Calculated properties

Task: estimate the derived from HSE06, and from the study of self-trapping (r2SCAN+rVV10, with the carrier's self-interaction removed), with any spin-orbit correction result for (NH₄)₃NaSn₄F₁₂ in P1.
Answer: calculated Eg (incl. any SOC shift) − STH level depth 1.69 eV